DFT results

r²SCAN gives RbFeNbS3 (P21/m) a convex hull distance ΔE_hull of 35 meV/atom, an E_coh of 4.62 eV per atom and a crystallographic density Dx of 4.17 g cm⁻³.

r²SCAN gives TbP (Fm-3m) a bulk modulus of 91 GPa.

r²SCAN gives SrMgGe2O6 (C2/c) (for T = 600 K) a κL along a of 2.9 W m-1 K-1, a lattice contribution to the b-axis thermal conductivity of 2.5 W m-1 K-1 and a lattice thermal conductivity κl in the c direction of 3.1 W m-1 K-1.

PBEsol predicts that BaZrN2 (P4/nmm) has a ΔHf of -1.41 eV per atom.

PBEsol predicts that CsMg2Zn2As3 (Pmmm) has a speed of sound (shear waves, polycrystal) of 2.188 km/s and a Debye temperature from elastic wave velocities of 248.8 K.

r²SCAN gives Ag2PdF6 (P42/mnm) a crystallographic density Dx of 5.37 g cm⁻³.

rVV10 gives In2Sb2S3Se3 (R3m) (+2% biaxial strain in the (0001) plane) (remark: without LO-TO splitting) a highest optical phonon frequency at Γ of 242 1/cm.

r²SCAN shifted to the HSE06 gap gives LiInTeS4 (Imma) a refractive index along the a axis at 589 nm of 3.53, an index of refraction for b-polarized light (589 nm) of 3.93 and an index of refraction for c-polarized light (589 nm) of 3.56.

r²SCAN predicts that NbMnPd2 (P4/mmm) has a wavelength of the dip in reflectivity of 390 nm and a dip reflectivity R_dip of 54 %.

r²SCAN predicts that Ca2Bi2(AsO4)(PO4)2Cl (P1) has a crystallographic density Dx of 4.76 g cm⁻³, an energy above the lowest-energy combination of other phases of 43 meV/atom and an E_coh of 4.95 eV per atom.

r²SCAN with HSE06 band edges predicts that the point defect V_S in LiAgBi2S4 (P2/m) (2m site (0.24, 0, 0.75), most favorable growth conditions for the defect) (remark: further charges may be stable) has a formation energy in the +2 charge state with the Fermi level at the valence band maximum of 0.44 eV and a formation energy in the 0 charge state with the Fermi level at the valence band maximum of 1.28 eV.

r²SCAN predicts that Fe5Pd2Pt5 (C2/m) has a magnetization of 1.25 T and a spin polarization at the Fermi level of -50 %.

r²SCAN gives Ca3Pt (Pnma) an atomic volume of 30.3 Å3/atom.

r²SCAN gives a CaAl2S4(110) slab (Fddd) a surface energy γ of 0.47 J m⁻².

the study of adsorption in HSE06 (starting from r²SCAN's structures) gives a Zr3SiO(130) slab (Cmcm) an Ead of H using HSE06 of -1.42 eV.

r²SCAN gives MgRhCu2 (F-43m) a shortest Mg–Cu bond length of 2.58 Å, a shortest Mg–Rh bond length of 2.58 Å and a shortest Rh–Cu bond length of 2.58 Å.